* orthorhombic CoNi₃B₂ in No. 42: MACE-MPA-0 (machine-learned potential) volume of the unit cell 210.0 Å³, number of formula units Z 4
* trigonal PrNiTeO₆ in No. 163: r²SCAN conventional cell volume (Z = 2) 233.3 Å³
* cubic BiRhSe in No. 198: r2SCAN+rVV10 unit cell volume 251.5 Å³, number of atoms in the cell 12
* NaAg2Tl3S6 in C2/m: PET-MAD-S 1.6 (machine-learned potential) cell volume V (24 atoms) 510.5 Å³
* tetragonal Pu₄YCo₃ in No. 140: SevenNet-0 (machine-learned potential) (remark: doubtful: it relaxed to a cell whose proportions differ from the given one's by over 8%) volume of the unit cell (32 atoms) 654.1 Å³
* tetragonal Co₄Ni₄N in No. 139: HSE06 (remark: doubtful) cell volume V (18 atoms) 198.6 Å³, volume per atom 11.03 Å³
* NaTaO3 in R-3: r²SCAN cell volume (hexagonal axes) 384.6 Å³, number of atoms in the cell 30
* tetragonal BaLa₂₄As₂₃ in No. 139: r2SCAN+rVV10 unit-cell volume (96 atoms) 2522 Å³, volume per atom 26.27 Å³
* P2S in Cmcm: HSE06+D3 unit cell volume 246.7 Å³, number of atoms in the cell 12, volume per atom 20.56 Å³
* tetragonal TaRuRh₂ in No. 123: r²SCAN cell volume V 57.76 Å³, number of atoms in the cell 4
* K4Ni3O6 in C2/m: r²SCAN unit cell volume (Z = 2) 422.5 Å³
* InGa3N4 in Pm: PBEsol volume of the conventional unit cell (8 atoms) 98.65 Å³, volume per atom 12.33 Å³
* tetragonal Nb₃Ti₄Mo in No. 123: optB88-vdW volume of the conventional unit cell (8 atoms) 135.7 Å³
* orthorhombic WMo in No. 40: PBEsol volume of the conventional unit cell 252.0 Å³, number of atoms in the cell 16
* cubic Ba₄Te₃S in No. 221: PBEsol conventional cell volume 316.8 Å³, number of formula units Z 1
* hexagonal Y₃Au₅ in No. 189: OFR2 unit cell volume (8 atoms) 172.2 Å³
* trigonal LiAuCl₂ in No. 156: PBE unit cell volume (Z = 1) 94.37 Å³
* tetragonal Sn in No. 96: r²SCAN conventional cell volume (12 atoms) 373.6 Å³
* monoclinic KLaReTcO₆ in No. 11: HSE06 volume of the unit cell (20 atoms) 247.8 Å³, volume per atom 12.39 Å³
* trigonal Cr₃O in No. 163: PBEsol unit cell volume (Z = 4) 159.0 Å³
* cubic MgPtSn in No. 216: r²SCAN unit cell volume (12 atoms) 249.7 Å³
* rhombohedral Y₂CBr₂ in No. 166: BEEF-vdW conventional cell volume (hexagonal axes) 374.9 Å³, number of atoms in the cell 15, volume per atom 24.99 Å³
* tetragonal FeIn₂Se₃S in No. 76: r2SCAN+rVV10 unit-cell volume 663.6 Å³, number of atoms in the cell 28
* hexagonal IrGe in No. 194: PBEsol cell volume (Z = 2) 64.07 Å³, volume per atom 16.02 Å³